Simulation summary

With r2SCAN meta-GGA, we obtain for RuRh3Sr8O16 (I-4) a bulk modulus B of 137 GPa.
With DFT (PBEsol), we obtain for ScPd5Si (P4/mmm) a bulk modulus B of 178 GPa.
With DFT (PBEsol), we obtain for CuLaMgP2 (P3m1) a bulk modulus B of 84 GPa.
Calculations on TlCuThSe3 (Cmcm) with r2SCAN meta-GGA yield a bulk modulus B of 34 GPa.